First-principles data

## CsTlLi2Br4 (space group I-42m)
HSEsol results
unit cell volume: 517.2 Å³
number of formula units Z: 2

## TiTa2Mo3 (space group P4/mmm)
optPBE-vdW results
unit cell volume: 99.85 Å³
number of formula units Z: 1

## TiMoNbO6 (space group P-31c)
DFT-PBEsol results
remark: not the ground state
unit cell volume (18 atoms): 195.8 Å³

## ScRuPtAl (space group F-43m)
DFT (r2SCAN) results
conventional cell volume (Z = 4): 241.4 Å³
volume per atom: 15.09 Å³

## PtCuAl (space group Imm2)
EAM (force field) results
remark: doubtful: it relaxed to a cell whose proportions differ from the given one's by over 8%
volume of the conventional unit cell (6 atoms): 82.68 Å³
volume per atom: 13.78 Å³

## HfGa2 (space group P6/mmm)
DFT (r2SCAN) results
unit-cell volume (3 atoms): 51.41 Å³

## SrNi2F6 (space group P-31m)
PET-OMat-S (machine-learned potential) results
unit cell volume (9 atoms): 128.4 Å³

## Li4RhIrO6 (space group C2)
DFT (r2SCAN) results
unit-cell volume (24 atoms): 215.3 Å³
volume per atom: 8.970 Å³